First-principles data

* Ta₅Nb₆Rh [Cmmm]: DFT (r2SCAN) reflectivity at 450 nm 56 %, reflectivity at 550 nm 61 %, reflectivity at 633 nm 64 %, reflectivity at 650 nm 65 %
* Y₆Si₂SbTe₃ [C2/m]: r2SCAN+rVV10 reflectivity at 450 nm 33 %, reflectivity at 550 nm 35 %, reflectivity at 633 nm 38 %, reflectivity at 650 nm 38 %